First-principles data

| compound | symmetry | theory | result |
|---|---|---|---|
| Ba3GaO | Pm-3m | DFT (r2SCAN) | cell volume 160.2 Å³; number of atoms in the cell 5 |
| tetragonal Cu2S4ZnZr | I-4, #82 | PET-OMat-S (machine-learned potential) | cell volume 323.8 Å³; number of atoms in the cell 16 |
| SbCH3Cl2 | P21/m | r2SCAN+rVV10 | cell volume (14 atoms) 248.8 Å³; volume per atom 17.77 Å³ |
| orthorhombic Bi2CdHf2Mg | Cmcm, #63 | PET-OMat-S (machine-learned potential) | cell volume 604.0 Å³; number of formula units Z 4 |
| orthorhombic C2Cl4N3P | Cmcm, #63 | DFT (LDA) | cell volume 665.6 Å³; number of formula units Z 4 |
| tetragonal Ag4SnTe5 | I4/m, #87 | r2SCAN+rVV10 | cell volume 507.6 Å³; number of atoms in the cell 20 |
| rhombohedral BiAlO3 | R3c | DFT (r2SCAN) | cell volume (hexagonal axes, Z = 6) 332.7 Å³ |
| monoclinic Ce3HfO8 | C2/c, #15 | DFT (r2SCAN) | cell volume 627.4 Å³; number of atoms in the cell 48 |
| rhombohedral BrF6Na | R-3m, #166 | DFT (r2SCAN) | cell volume (hexagonal axes) 317.6 Å³; number of atoms in the cell 24 |
| monoclinic Bi2GaO9TiV | Cm, #8 | r2SCAN+rVV10 | cell volume (Z = 4) 684.9 Å³ |
| tetragonal GeTi2 | I4/mmm, #139 | DFT (r2SCAN) | cell volume 95.20 Å³; number of atoms in the cell 6; volume per atom 15.87 Å³ |
| double perovskite AgBr6Cs2Tl | - | r2SCAN+D3 | cell volume (40 atoms) 1360 Å³; volume per atom 34.01 Å³ |
| CsMnH3 | P63/mmc | DFT (r2SCAN) | cell volume 181.8 Å³; number of atoms in the cell 10 |
| cubic Ba2O6PdZr | Fm-3m, #225 | DFT (r2SCAN) | cell volume (Z = 4) 550.3 Å³ |
| orthorhombic HfRh2Zn | Immm, #71 | hybrid DFT (HSE06) | cell volume 121.0 Å³; number of formula units Z 2 |
| rhombohedral PtTe | R-3m, #166 | r2SCAN+D4 | cell volume (hexagonal axes, 12 atoms) 276.4 Å³ |
| monoclinic C2H7CuNO6P2 | P21/c, #14 | r2SCAN+rVV10 | cell volume 700.0 Å³; number of atoms in the cell 76 |
| rutile hafnium dioxide | P42/mnm, #136 | PET-OMat-S+D3(BJ) (machine-learned potential) | cell volume 75.20 Å³; number of formula units Z 2 |
| hexagonal ordered Mo0.5W0.5Te2 | P-6m2, #187 | rVV10 | cell volume (6 atoms) 160.5 Å³; volume per atom 26.76 Å³ |
| monoclinic GeIrY2 | P21/m, #11 | DFT (r2SCAN) | cell volume (Z = 2) 179.4 Å³ |
| tetragonal CeNi9Si4 | I4/mcm, #140 | DFT (r2SCAN) | cell volume 682.1 Å³; number of atoms in the cell 56; volume per atom 12.18 Å³ |
| CsLi2Br3 | P-4m2 | hybrid DFT (HSE06) | cell volume 182.1 Å³; number of formula units Z 1 |
| AgCuMgSiSe4 | I-4 | PET-OMat-S (machine-learned potential) | cell volume 384.8 Å³; number of atoms in the cell 16; volume per atom 24.05 Å³ |
| tetragonal Ag8Ni | I4/mmm, #139 | hybrid DFT (HSE06) | cell volume (Z = 2) 303.5 Å³ |